First-principles data

When As2SSe2 [R-3m] is calculated with rev-vdW-DF2, the unit cell volume (hexagonal axes, Z = 3) is 334.9 Å³. We ran r2SCAN on RhNiNb6 [Pm-3] and found that its unit cell volume is 133.4 Å³ and its number of formula units Z is 1. When Ag3Rb2CsAs2 [R-3m] is calculated with PBEsol, the unit cell volume (hexagonal axes) is 710.7 Å³ and the number of formula units Z is 3. We ran LDA on AgNa3O [Pm-3m] and found that its unit cell volume is 90.73 Å³ and its number of formula units Z is 1.